Calculated properties

formula; space group; functional; theoretical onset above band gap [eV]; onset of direct absorption at 10 per μm [eV]; direct absorption at 589 nm [per μm]; efficiency of an ideal solar cell 0.5 μm thick by direct absorption [%]
trigonal Ba2SnTe3; P-3m1, no. 164; r²SCAN+rVV10 shifted to the HSE06 gap; 0.28; 2.58; 0.48; 17.2